DFT-PBEsol gives Pd₂YbSi₂ (I4/mmm, no. 139) a unit cell volume of 167.8 Å³, a number of atoms in the cell of 10 and a volume per atom of 16.78 Å³.
r2SCAN+U predicts that CoNa₂GeO₄ (Pmn2₁, no. 31) has a unit cell volume (16 atoms) of 212.6 Å³.
r2SCAN+D3(BJ) predicts that AuAgCl₄ (C2/c, no. 15) has a unit cell volume of 582.6 Å³, a number of atoms in the cell of 24 and a volume per atom of 24.27 Å³.
DFT-r2SCAN gives TiCu₂TlF₉ (Cmm2, no. 35) a unit cell volume (Z = 2) of 383.5 Å³ and a volume per atom of 14.75 Å³.
AM05 gives RbCsH₂ (P4/mmm, no. 123) a unit cell volume of 101.2 Å³, a number of formula units Z of 1 and a volume per atom of 25.31 Å³.
DFT-HSE06 predicts that Y₃SbTe₂ (Immm, no. 71) has a unit cell volume (Z = 2) of 350.0 Å³.
SOGGA predicts that Ca2IrCdC (P4/mmm) has a unit cell volume (5 atoms) of 99.19 Å³ and a volume per atom of 19.84 Å³.
DFT-PBE gives HgZnS2 (R3m) a unit cell volume (hexagonal axes) of 280.7 Å³ and a number of atoms in the cell of 12.
DFT-r2SCAN predicts that SnAl₂Mn (Pmmn, no. 59) has a unit cell volume of 830.4 Å³ and a number of formula units Z of 12.
DFT-r2SCAN predicts that Cu₄Si₃ (P2₁/m, no. 11) has a unit cell volume (Z = 10) of 987.7 Å³.
DFT-r2SCAN predicts that Ni2CuAl4 (R-3m) has a unit cell volume (hexagonal axes) of 311.2 Å³, a number of atoms in the cell of 21 and a volume per atom of 14.82 Å³.
DFT-r2SCAN gives Sc₇Si₃ (P4/mmm, no. 123) a unit cell volume (10 atoms) of 221.7 Å³ and a volume per atom of 22.17 Å³.
DFT-PBE gives NbTaC (P3m1, no. 156) a unit cell volume of 42.12 Å³ and a number of formula units Z of 1.
DFT-r2SCAN predicts that EuAl2S4 (Cccm) has a unit cell volume of 646.8 Å³ and a number of formula units Z of 4.
DFT-r2SCAN gives AgCuBa₂As₂ (Amm2, no. 38) a unit cell volume of 747.0 Å³ and a number of formula units Z of 4.
DFT-HSE06 gives ScTiB₂O₆ (P2/c, no. 13) a unit cell volume of 194.2 Å³ and a number of atoms in the cell of 20.
DFT-r2SCAN predicts that Sn₇TiMg₈N₁₆ (Pmc2₁, no. 26) has a unit cell volume (Z = 2) of 875.5 Å³.
DFT-HSE06 gives Au2CdSiSe4 (Pmn21) a unit cell volume (Z = 2) of 426.2 Å³.
PET-MAD-S 1.6 (machine-learned potential) predicts that TaNbN2 (P3m1) has a unit cell volume (8 atoms) of 103.6 Å³.
DFT-r2SCAN predicts that Ag7Te2Se2 (Cm) has a unit cell volume of 530.9 Å³ and a number of atoms in the cell of 22.
DFT-HSE06 gives Mg2Pd3Sb (P-3m1) a unit cell volume (6 atoms) of 99.61 Å³.
mBEEF gives Mg3HgSe4 (Pmm2) a unit cell volume of 215.6 Å³ and a number of formula units Z of 1.
PBE0 predicts that EuZnGeS4 (Fddd) has a unit cell volume (Z = 32) of 5266 Å³.
DFT-PBEsol predicts that MgNa₂F₄ (I4/mmm, no. 139) has a unit cell volume of 175.8 Å³, a number of atoms in the cell of 14 and a volume per atom of 12.56 Å³.
DFT-PBEsol predicts that InScYN₃ (I4mm, no. 107) has a unit cell volume (Z = 2) of 153.0 Å³ and a volume per atom of 12.75 Å³.
r2SCAN+rVV10 predicts that C₁₃H₂₀Br₂O₅ (P1, no. 1) has a unit cell volume of 378.0 Å³, a number of atoms in the cell of 40 and a volume per atom of 9.450 Å³.
DFT-r2SCAN gives NbCeKO₅ (C2/c, no. 15) a unit cell volume of 568.3 Å³ and a number of atoms in the cell of 32.
DFT-r2SCAN predicts that Co₄AgNb (F-43m, no. 216) (remark: doubtful) has a unit cell volume of 308.7 Å³ and a number of formula units Z of 4.
DFT (LDA) gives ZnCdSe2O6 (P21/c) a unit cell volume of 233.5 Å³ and a number of formula units Z of 2.
AM05 gives HgRb₂F₄ (I4/mmm, no. 139) a unit cell volume of 283.7 Å³, a number of formula units Z of 2 and a volume per atom of 20.27 Å³.
DFT (LDA) gives Au₃Ti (P4/mmm, no. 123) a unit cell volume of 65.75 Å³ and a number of formula units Z of 1.
r2SCAN+rVV10 gives B₇O₂N₅F₂ (P2₁, no. 4) a unit cell volume of 320.3 Å³, a number of formula units Z of 2 and a volume per atom of 10.01 Å³.